Simulation summary

Crystal & Space group & Method & Strongest infrared line [cm-1] & Strongest infrared line's intensity [km/mol] & Total infrared intensity [km/mol] & Highest polar longitudinal frequency [cm-1] \\
\hline
Sr2ScAsO6 & Fm-3m & r2SCAN meta-GGA & 296 & 4905 & 10056 & 771 \\